DFT results

LaZn5Al7 intermetallic (space group Imm2) was studied in DFT (r2SCAN), where its intraband plasma frequency equals 5.94 eV, its r.m.s. Fermi speed equals 7.81 ×10⁵ m/s, its electrical resistivity times electron MFP equals 11.8 ×10⁻¹⁶ Ω m², its smallest principal plasma frequency equals 5.83 eV, its Drude plasma energy (maximum over directions) equals 6.11 eV and its best-axis ρλ equals 11.3 ×10⁻¹⁶ Ω m². Within DFT (r2SCAN), Ca2Ni2Ge2N (space group C2/m) is found to have an absolute value of the nuclear quadrupole coupling constant of nickel of 4.11 MHz, a highest ν_NQR(Ni) of 2.36 MHz, a principal component of the electric field gradient at the germanium site of 7.62 ×10²¹ V/m², an asymmetry parameter η of the Ge EFG tensor of 0.41, an absolute value of the nuclear quadrupole coupling constant of germanium of 36.1 MHz and a highest ν_NQR(Ge) of 5.93 MHz. Within hybrid DFT (HSE06), BaAgGa3 intermetallic (space group I-4m2) is found to have a volume per atom of 23.1 Å3/atom. Within r2SCAN+U, MnV2O6 (space group C2/m) is found to have an electron effective mass of 4.80 m_0. CsNaCd3O4 (space group Cm) was studied in DFT (r2SCAN), where its electron effective mass equals 0.27 m_0. Within r2SCAN+U, NiW3(PO4)6 (space group P1) is found to have a conduction-band density-of-states effective mass of 4.5 m_0, an effective DOS Nc (T = 300 K) of 2.4e+20 cm^-3, an energy separation to the next conduction band of the same spin of 0.01 eV, a ΔE from CBM to opposite-spin CBM of 0.11 eV, a mh* of 33 m_0 and a valence-band density-of-states effective mass of 7.4 m_0. The (01-11) surface of Pt2In3 intermetallic (space group P-3m1) was studied in the study of adsorption in HSE06+D4 (starting from r2SCAN's structures), where its HSE06+D4 adsorption energy of hydrogen equals -0.06 eV, its HSE06+D4 adsorption energy of sulfur equals -0.58 eV and its ΔE_H* − ΔE_S* at the HSE06-D4 level equals 0.52 eV. alpha-Fe2O3 (space group R-3c) was studied in r2SCAN+U, where its maximum local magnetic moment equals 3.89 μ_B, its magnetisation μ0M equals 0.00 T and its energy advantage of parallel spin alignment over the best alternative arrangement equals -254 meV per magnetic atom. When it is measured, the ordered moment is 4.9 μB (α, for Fe) and the saturation magnetisation is 0.00276 T (hematite (α), weak parasitic ferromagnetism, approximate).